First-principles data

PbSn4Te5 (lead tin telluride) (R-3m, rhombohedral) by PBEsol -> formation energy -0.31 eV/atom
ScCuOTe (P4/nmm, tetragonal) by SCAN+rVV10 -> formation energy -1.88 eV/atom
2H-NbSe2 (P63/mmc) by r2SCAN+D3(BJ) (remark: doubtful: a label or description may not fit the structure that was computed) -> formation energy -0.98 eV/atom
RbCoCrTe3 (rubidium cobalt chromium telluride) (P21/m, monoclinic) by r2SCAN+rVV10 -> formation energy -0.54 eV/atom
KYbMo2O8 (potassium ytterbium molybdenum oxide) (Pbcn, orthorhombic) by r2SCAN -> formation energy -2.53 eV/atom
KTl2InCl6 (potassium thallium indium chloride) (R-3, rhombohedral) by r2SCAN+rVV10 -> formation energy -1.55 eV/atom
intermetallic TaVIrPt (Pmmm, orthorhombic) by r2SCAN -> formation energy -0.67 eV/atom
TiCu2As2 (titanium copper arsenide) (P-3m1, trigonal) by r2SCAN+rVV10 -> formation energy -0.42 eV/atom
intermetallic Ti4Cu3Ni3 (Cmme, orthorhombic), superlattice with 2/2 periodicity by r2SCAN (remark: doubtful: it includes the strain energy of another functional's geometry) -> formation energy -0.25 eV/atom
Ti3GeO7 (P21/m, monoclinic) by r2SCAN -> formation energy -2.89 eV/atom
GaAlPSb (I212121) by HSE06 -> formation energy -0.37 eV/atom
SnPtO4 (tin platinum oxide) (P2/m, monoclinic) by LDA (remark: doubtful: it includes the strain energy of another functional's geometry) -> formation energy -1.42 eV/atom